formula	space group	system	functional	remark	result
magnesium sulfite	R3̄	-	r²SCAN	-	quadrupole coupling size (S) 37.5 MHz; highest NQR line (S) 18.8 MHz
Na₂NpO₄	Pbam	-	r²SCAN	-	electron density of states mass 15 m_e; effective density of conduction states at 300 K 1.5e+21 per cm³; distance to the next conduction band of its spin 0.00 eV; hole mass 31 m_e; hole density of states mass 13 m_e; effective density of valence states at 300 K 1.2e+21 per cm³
Y₄RuAl	C2/c	-	r²SCAN	-	magnetisation 0.025 T; spin polarisation at Fermi level -2 %
CuBO2	I-42d	electrons	r2SCAN + spin-orbit coupling	The undoped crystal's own electrons and holes change the coefficient by 10 μV/K or more up to 10¹⁸ per cm³ at 900 K, and the second set's often at heavier doping and lower temperature too. Those values hang on the gap, and on giving electrons and holes the same relaxation time. r2SCAN usually makes a gap too narrow. HSE06 gives these bands a gap of 2.85 eV	highest power factor over relaxation time (300 K) 3.1 ×10¹⁰ W/(m K² s); highest power factor over relaxation time (600 K) 8.5 ×10¹⁰ W/(m K² s); highest power factor over relaxation time (900 K) 15 ×10¹⁰ W/(m K² s)
Y₇NiSe₅	Cmcm	-	r²SCAN	-	states at the Fermi level 0.50 per eV per atom
ordered In₀.₂Al₀.₈Sb	Imm2	-	r2SCAN+rVV10	-	formation energy -0.2 eV per atom
potassium lanthanum sulfide	R3̄m	-	r2SCAN+rVV10	-	mean phonon frequency (K) 122 cm-1; mean phonon frequency (La) 113 cm-1; mean phonon frequency (S) 199 cm-1
Ca₃Zn₂Ga	P4/mmm	(100) biaxial strain, ε = +1%	HSE06	-	lowest optical phonon at the zone centre (negative if imaginary) 79.26 cm⁻¹
Rb2AgNbO4	I-4	-	r²SCAN	-	energy above hull 56 meV/atom; cohesive energy 4.77 eV/atom; density 4.65 g/cm³
Ruddlesden-Popper dicalcium manganate	I4₁/acd	-	r2SCAN+U	-	vibrational free energy (50 K) 65 meV/atom; vibrational free energy (100 K) 63 meV/atom; vibrational free energy (200 K) 55 meV/atom; vibrational free energy (298 K) 39 meV/atom; vibrational free energy (600 K) -45 meV/atom; vibrational free energy (1000 K) -214 meV/atom
Bi₂O₂Se(103) on top of LiTa₃O₈(111̄)	-	-	r2SCAN+rVV10	-	work of separation 1.27 J/m²; shortest distance across 1.89 Å; interface dipole -1.42 eV
BaIr2Cu	R3m	-	r²SCAN	-	sizes of spin moments (with spin-orbit coupling, Ir) 0.47 μB; net spin moment (with spin-orbit coupling) 0.92 μB per formula unit
AgScS2	R3m	-	HSE06+D3	-	formation energy -1.4 eV per atom
β-Al₀.₂₅Ga₁.₇₅O₃/β-Al₀.₂₅In₀.₂₅Ga₁.₅O₃ interface, strained to β-Al₀.₂₅In₀.₂₅Ga₁.₅O₃ (2̄01)	-	-	a dielectric-dependent hybrid + spin-orbit coupling	this method failed a lab check: barrier for holes	hole barrier from the first layer into the second -0.097 eV
Fe3SnTe2	P63/mmc	-	PBEsol+DMFT	-	largest lasting moment of a d shell in the paramagnet 2.317 μB; largest instantaneous moment of a d shell 2.607 μB
La₂CuSb₄	P4̄m2	-	r²SCAN	-	phonon energy below which half of the resistivity at 77 K lies 9.0 meV